Simulation summary

Compound & Symmetry & Method & Width of the photon-energy range with hyperbolic dispersion [eV] & Absorptive part ε_2 of the interband dielectric function averaged from 800 to 2500 nm \\
\hline
platinum indium antimonide Pt8In2Sb & P4/mmm & r2SCAN meta-GGA & 0.00 & 41 \\
Sr2Zn5Sn intermetallic & Cmcm & r2SCAN meta-GGA & 0.00 & 40 \\
CaMg4Ga2 & Cmmm & r2SCAN meta-GGA & 0.00 & 32 \\
Sc6Pd5Ga & Cmmm & r2SCAN meta-GGA & 0.00 & 22 \\
Y2PdPt intermetallic & P4/mmm & r2SCAN meta-GGA & 0.00 & 10 \\
Y3Mg3RhPdCu & P-6 & r2SCAN meta-GGA & 0.00 & 43 \\
barium rhodium germanide Ba2Rh3Ge & R-3m & r2SCAN meta-GGA & 0.00 & 27 \\
titanium niobium boride TiNb2B6 & P6/mmm & r2SCAN meta-GGA & 0.00 & 30 \\
Ba2Zn6GaAl intermetallic & C2/m & r2SCAN meta-GGA & 0.00 & 46 \\
yttrium palladium silicide YPd4Si & Cmmm & r2SCAN meta-GGA & 0.00 & 45 \\
MgMnPt2 intermetallic & I4/mmm & r2SCAN meta-GGA & 0.00 & 45 \\
Sc2HfPd3 intermetallic & Cmmm & r2SCAN meta-GGA & 0.00 & 22 \\
Sc4ZnGaAl2 intermetallic & R-3m & r2SCAN meta-GGA & 0.00 & 16 \\
TmZnAl intermetallic & P6_3/mmc & r2SCAN meta-GGA & 0.00 & 20 \\
Au2Zn8Sn intermetallic & C2/m & r2SCAN meta-GGA & 0.00 & 74 \\
Sc3Zr2Ag3 intermetallic & Immm & r2SCAN meta-GGA & 0.00 & 37 \\
YPtCuAl2 intermetallic & I4mm & r2SCAN meta-GGA & 0.00 & 41 \\
yttrium silver sulfide Y6AgS5 & C2/m & r2SCAN meta-GGA & 0.00 & 34 \\
Hf2PdZn6 & P-3m1 & r2SCAN meta-GGA & 0.00 & 54 \\
Nb4V3Mo4 & C2/m & r2SCAN meta-GGA & 0.00 & 48 \\
Ti2Ta2Ir intermetallic & I4/mmm & r2SCAN meta-GGA & 0.00 & 49 \\
Ta8W intermetallic & I4/mmm & r2SCAN meta-GGA & 0.00 & 22 \\
hcp aluminum & - & r2SCAN meta-GGA & 0.00 & 60 \\
NiPdBi2 & P-3m1 & r2SCAN meta-GGA & 0.00 & 46 \\